t-ZrO2 by LDA => unit cell volume (Z = 2) 65.07 Å³
Sn3Si11 (space group I-4m2) by r²SCAN => volume of the unit cell (Z = 2) 642.4 Å³, volume per atom 22.94 Å³
Sn2GeO4 (space group P21/c) by r2SCAN+rVV10 => unit cell volume 470.4 Å³, number of atoms in the cell 28
monoclinic AlPd2 (space group C2/m) by GGA-PBEsol => conventional cell volume (12 atoms) 170.9 Å³
tetragonal Pd5Sc4Ca (space group P4/mmm) by r²SCAN => volume of the conventional unit cell (Z = 1) 186.6 Å³
tetragonal Ru2WNb2Ta (space group P4mm) by SevenNet-l3i5 (machine-learned potential) => conventional cell volume 98.95 Å³, number of atoms in the cell 6, volume per atom 16.49 Å³
rhombohedral Pb2TlKBr6 (space group R3) by rev-vdW-DF2 => unit cell volume (hexagonal axes) 1168 Å³, number of atoms in the cell 30
orthorhombic In3Cu2TiZr2 (space group Amm2) by HSE06 => unit cell volume (16 atoms) 303.0 Å³
tetragonal PtPb15S32 (space group I4) by HSE06 => volume of the unit cell 2312 Å³, number of formula units Z 2, volume per atom 24.08 Å³
monoclinic Sr5GeP2 (space group P2_1/c) by r²SCAN => unit cell volume 1060 Å³, number of atoms in the cell 32
Ti6Ga2O (space group Fm-3m) by MACE-MPA-0 (machine-learned potential) => unit-cell volume (Z = 4) 543.8 Å³
monoclinic PbSnNb10 (space group C2/m) by r2SCAN+rVV10+SOC => unit cell volume 444.1 Å³, number of atoms in the cell 24
tetragonal CrBiSbO6 (space group P4_2nm) by r2SCAN+U => unit-cell volume (18 atoms) 219.8 Å³
rock-salt MoN by BLYP => unit cell volume (Z = 4) 85.84 Å³, volume per atom 10.73 Å³
orthorhombic Al6Co6Ti (space group Immm) by EAM (force field) (remark: doubtful: it relaxed to a cell whose proportions differ from the given one's by over 8%) => conventional cell volume (26 atoms) 379.9 Å³
rock-salt TmAs (space group Fm-3m) by GGA-PBE => volume of the unit cell 188.9 Å³, number of atoms in the cell 8
Cd2MnNpO6 (space group R-3) by r2SCAN+U => unit cell volume (hexagonal axes, 30 atoms) 392.7 Å³, volume per atom 13.09 Å³
monoclinic Ta8GaLu7O32 (space group C2) by r2SCANh => cell volume 1149 Å³, number of formula units Z 2
tetragonal NbSrO3 (space group P4/mbm) by MACE-MPA-0 (machine-learned potential) => unit cell volume (Z = 2) 134.6 Å³, volume per atom 13.46 Å³
rhombohedral Cu3TbTe3 (space group R-3) by HSE06 => unit-cell volume (hexagonal axes, 42 atoms) 1020 Å³
InGaSe2 (space group I222) by LDA => cell volume V 386.5 Å³, number of atoms in the cell 16, volume per atom 24.16 Å³
tetragonal Nb3W5 (space group P-4m2) by GGA-PBEsol => conventional cell volume 133.2 Å³, number of formula units Z 1
monoclinic PtCoZr2Si2 (space group C2/m) by HSE06 => unit cell volume 184.9 Å³, number of atoms in the cell 12
tetragonal RuNdAsO (space group P4/nmm) by r²SCAN => unit cell volume (Z = 2) 140.2 Å³